Mn3Pt12Ga (P4/mmm) / DFT-r2SCAN / unit cell volume (Z = 1) 239.0 Å³ / volume per atom 14.94 Å³